compound  symmetry  method  remark  electron effective mass [m_e]
CsZn2Br5  P21/m, No. 11  r²SCAN+rVV10  -  0.40
AuTaCl6  R-3  PBEsol  -  0.89
KLiIn2Se4  I-4, No. 82  PBEsol  -  0.23
PbPtO2  Imma  r²SCAN  -  0.80
Ac4Se3STe2  Cm, No. 8  HSE06  doubtful  0.41
NaCuAl2Se4  I-42m, No. 121  r²SCAN  -  0.22